Simulation summary

NaFeO6I (P312), at 5 GPa / M08-SO / energy at which optical absorption first reaches 10 per micrometre: 6.229 eV / reflectance at 589 nm: 8.684 % / 589 nm refractive index: 1.836 / extinction coefficient at 589 nm: 0.000 / 193 nm refractive index: 2.247 / extinction coefficient at 193 nm: 0.397
InGa₃AsSb₃ (Amm2), on the lattice of InAl3AsSb3 / HSE / energy at which optical absorption first reaches 10 per micrometre: 1.774 eV / reflectance at 589 nm: 41.49 % / 589 nm refractive index: 4.306 / 193 nm refractive index: 1.046 / extinction coefficient at 193 nm: 2.590